We ran r2SCAN meta-GGA on glaserite-type K<sub>3</sub>ErV<sub>2</sub>O<sub>8</sub> (space group P-3m1) and found that its cell volume V is 226.7 Å³ and its number of atoms in the cell is 14.
When HfOs2 (space group I41/amd) is calculated with r2SCAN+rVV10, the conventional cell volume (Z = 8) is 382.1 Å³.